{"compound": "WAl", "space_group": "Fd-3m", "method": "r2SCAN", "free-carrier plasma frequency [eV]": 2.95, "√⟨v_F²⟩ [×10⁵ m/s]": 5.30, "ρ0λ product [×10⁻¹⁶ Ω m²]": 33.6}
{"compound": "Ba2Au6AlGe", "space_group": "Immm", "method": "r2SCAN", "free-carrier plasma frequency [eV]": 4.22, "√⟨v_F²⟩ [×10⁵ m/s]": 7.61, "ρ0λ product [×10⁻¹⁶ Ω m²]": 22.0, "minimum plasma frequency [eV]": 4.07, "ωp,max [eV]": 4.31, "product of bulk resistivity and mean free path (ρ0λ) along the optimal axis [×10⁻¹⁶ Ω m²]": 21.4}
{"compound": "Sc3Cu2Ga", "space_group": "P4/mmm", "method": "r2SCAN", "free-carrier plasma frequency [eV]": 4.20, "√⟨v_F²⟩ [×10⁵ m/s]": 4.33, "ρ0λ product [×10⁻¹⁶ Ω m²]": 12.6, "minimum plasma frequency [eV]": 3.55, "ωp,max [eV]": 4.49, "product of bulk resistivity and mean free path (ρ0λ) along the optimal axis [×10⁻¹⁶ Ω m²]": 11.3}
{"compound": "YbCrF5", "space_group": "C2/c", "method": "r²SCAN+U", "free-carrier plasma frequency [eV]": 0.65, "√⟨v_F²⟩ [×10⁵ m/s]": 0.44, "ρ0λ product [×10⁻¹⁶ Ω m²]": 105, "minimum plasma frequency [eV]": 0.12, "ωp,max [eV]": 1.11, "product of bulk resistivity and mean free path (ρ0λ) along the optimal axis [×10⁻¹⁶ Ω m²]": 46.8}
{"compound": "Y2Zn2In3", "space_group": "Cmcm", "method": "r2SCAN", "free-carrier plasma frequency [eV]": 3.01, "√⟨v_F²⟩ [×10⁵ m/s]": 5.57, "ρ0λ product [×10⁻¹⁶ Ω m²]": 32.8, "minimum plasma frequency [eV]": 2.14, "ωp,max [eV]": 4.15, "product of bulk resistivity and mean free path (ρ0λ) along the optimal axis [×10⁻¹⁶ Ω m²]": 17.9}
{"compound": "ZrMn4Al", "space_group": "F-43m", "method": "r2SCAN", "free-carrier plasma frequency [eV]": 2.04, "√⟨v_F²⟩ [×10⁵ m/s]": 1.85, "ρ0λ product [×10⁻¹⁶ Ω m²]": 24.2}
{"compound": "SrIr2As2", "space_group": "I4/mmm", "method": "r2SCAN", "free-carrier plasma frequency [eV]": 4.38, "√⟨v_F²⟩ [×10⁵ m/s]": 5.94, "ρ0λ product [×10⁻¹⁶ Ω m²]": 15.9, "minimum plasma frequency [eV]": 4.19, "ωp,max [eV]": 4.75, "product of bulk resistivity and mean free path (ρ0λ) along the optimal axis [×10⁻¹⁶ Ω m²]": 13.6}
{"compound": "Ni3Ir3Ga2", "space_group": "Pmmm", "method": "r2SCAN", "free-carrier plasma frequency [eV]": 2.24, "√⟨v_F²⟩ [×10⁵ m/s]": 2.13, "ρ0λ product [×10⁻¹⁶ Ω m²]": 23.6, "minimum plasma frequency [eV]": 1.52, "ωp,max [eV]": 2.65, "product of bulk resistivity and mean free path (ρ0λ) along the optimal axis [×10⁻¹⁶ Ω m²]": 18.4}
{"compound": "NiAgZn6", "space_group": "P4/mmm", "method": "r2SCAN", "free-carrier plasma frequency [eV]": 7.41, "√⟨v_F²⟩ [×10⁵ m/s]": 11.1, "ρ0λ product [×10⁻¹⁶ Ω m²]": 10.2, "minimum plasma frequency [eV]": 6.36, "ωp,max [eV]": 7.89, "product of bulk resistivity and mean free path (ρ0λ) along the optimal axis [×10⁻¹⁶ Ω m²]": 9.24}
{"compound": "NiIrCuSn", "space_group": "F-43m", "method": "r2SCAN", "free-carrier plasma frequency [eV]": 5.71, "√⟨v_F²⟩ [×10⁵ m/s]": 5.59, "ρ0λ product [×10⁻¹⁶ Ω m²]": 9.68}
{"compound": "SrAg5In", "space_group": "I-4m2", "method": "r2SCAN", "free-carrier plasma frequency [eV]": 4.76, "√⟨v_F²⟩ [×10⁵ m/s]": 7.00, "ρ0λ product [×10⁻¹⁶ Ω m²]": 16.9, "minimum plasma frequency [eV]": 4.48, "ωp,max [eV]": 4.90, "product of bulk resistivity and mean free path (ρ0λ) along the optimal axis [×10⁻¹⁶ Ω m²]": 16.2}
{"compound": "TiRh2Ir", "space_group": "P4/mmm", "method": "r2SCAN", "free-carrier plasma frequency [eV]": 6.15, "√⟨v_F²⟩ [×10⁵ m/s]": 5.44, "ρ0λ product [×10⁻¹⁶ Ω m²]": 7.51, "minimum plasma frequency [eV]": 5.91, "ωp,max [eV]": 6.60, "product of bulk resistivity and mean free path (ρ0λ) along the optimal axis [×10⁻¹⁶ Ω m²]": 6.65}